Simulation summary

Q: What does r2SCAN+U give for V4O3F9 [P1]?
A: The mean electron mass is 11.00 m_e.

Q: What does GLLB-SC give for chalcopyrite zinc silicon phosphide (biaxially strained by -2.4% in the (110) plane, cell otherwise fixed)?
A: The mean electron mass is 0.36 m_e.
Experimentally, unstrained ZnSiP2 (I-42d) has an electron mass of 0.11 m_e.